DFT results

- lithium barium phosphide (LiBaP) (Cmcm, #63): PET-OMAD-S (machine-learned potential) bulk modulus 39 GPa
- kröhnkite-type Na2Cd(SeO4)2·2H2O: r²SCAN bulk modulus 39 GPa
- YCu11Al intermetallic (C2/m, #12): r²SCAN bulk modulus 135 GPa
- ScAlBr6 (Fm-3m): PBEsol bulk modulus 39 GPa
- HfIn2 (P4/mmm): HSEsol bulk modulus 82 GPa
- Bi4As2Se3 (P-3m1, #164): r2SCAN+rVV10 bulk modulus 43 GPa
- half-Heusler TmAuSn: r²SCAN bulk modulus 95 GPa
- VFeSn intermetallic (F-43m, #216): r²SCAN bulk modulus 94 GPa
- C22H26Cd2N8O18 (P-1, #2): r2SCAN+rVV10 bulk modulus 23 GPa
- C5H5AgO4 (C2/c): r2SCAN+rVV10 bulk modulus 13 GPa
- lanthanum copper nitride (La4Cu2N) (C2/m, #12): r²SCAN bulk modulus 52 GPa
- cesium cadmium indium telluride (CsCdInTe3) (Cmcm, #63): r²SCAN bulk modulus 18 GPa